Within PBEsol, Mg₂Mn₂S₃Se in R3m (remark: not the ground state) is found to have a volume of the conventional unit cell (hexagonal axes, 24 atoms) of 543.8 Å³. BaO₆SrTiZr in P4/nmm was studied in HSE06, where its conventional cell volume equals 265.0 Å³ and its number of formula units Z equals 2. Cu₃Ta in Fm-3m was studied in TM, where its volume of the conventional unit cell equals 206.1 Å³ and its number of atoms in the cell equals 16. ordered SnS₀.₁₂₅Te₀.₈₇₅ in Pmmm was studied in PET-OMAD-S (machine-learned potential), where its cell volume (16 atoms) equals 481.0 Å³. Within MACE-MPA-0 (machine-learned potential), Pb3Ge3Si4 in Imm2 (remark: doubtful: it relaxed to a cell whose proportions differ from the given one's by over 8%) is found to have a unit-cell volume of 539.6 Å³ and a number of atoms in the cell of 20. Ag₅Ti in P4/mmm was studied in EAM (force field), where its volume of the unit cell equals 103.7 Å³ and its number of formula units Z equals 1. Within r2SCAN, C₂PbTaTi₂ in P6₃/mmc is found to have a unit cell volume (12 atoms) of 167.9 Å³. Within PBEsol, In4GaAs5 in Imm2 is found to have a unit cell volume of 541.3 Å³ and a number of formula units Z of 2.